{"formula": "Sr3Zn3SeTeS4", "sg": "#5", "xc": "BEEF-vdW", "unit-cell volume [Å³]": 1225, "number of formula units Z": 4}
{"formula": "Ba3ZrNb2O9", "sg": "#164", "xc": "MACE-MPA-0 (machine-learned potential)", "cell volume [Å³]": 220.2, "number of formula units Z": 1, "volume per atom [Å³]": 14.68}
{"formula": "Ti3Nb3GeSi2", "sg": "#189", "xc": "DFT-PBEsol", "cell volume V [Å³]": 141.5, "number of formula units Z": 1}
{"formula": "KNO3", "sg": "#155", "xc": "DFT (LDA)", "cell volume V (hexagonal axes) [Å³]": 234.7, "number of atoms in the cell": 15, "volume per atom [Å³]": 15.65}
{"formula": "SrCuGe3", "sg": "#107", "xc": "DFT-PBEsol", "volume of the conventional unit cell [Å³]": 195.0, "number of atoms in the cell": 10}
{"formula": "CuO4I", "sg": "#121", "xc": "revPBE+D3(BJ)", "cell volume V [Å³]": 175.6, "number of atoms in the cell": 12}
{"formula": "In4NAs2Sb", "sg": "#160", "xc": "DFT-r2SCAN", "cell volume (hexagonal axes, 24 atoms) [Å³]": 637.8, "volume per atom [Å³]": 26.58}
{"formula": "ordered Ge0.5Sn0.5HfC", "sg": "#119", "xc": "PET-MAD-S 1.6 (machine-learned potential)", "remark": "doubtful: it relaxed to a cell whose proportions differ from the given one's by over 8%", "unit-cell volume [Å³]": 227.7, "number of atoms in the cell": 12}
{"formula": "Lu2ZnIn", "sg": "I4/mmm", "xc": "DFT-HSE06", "cell volume [Å³]": 187.3, "number of formula units Z": 2}
{"formula": "LiCdBi", "sg": "#216", "xc": "DFT (LDA)", "unit cell volume [Å³]": 301.8, "number of formula units Z": 4}
{"formula": "CdBr3", "sg": "#5", "xc": "DFT-HSE06", "unit cell volume (Z = 4) [Å³]": 660.7}
{"formula": "C6H15Cl3N3P3", "sg": "#2", "xc": "r2SCAN+rVV10", "unit cell volume [Å³]": 668.4, "number of formula units Z": 2}